| formula | symmetry | functional | cell volume [Å³] | number of formula units Z |
|---|---|---|---|---|
| CuO | P6222 | r2SCAN meta-GGA | 58.50 | 3 |
| Pb3Hg3S2Se4 | No. 99 | DFT (PBE) | 318.4 | 1 |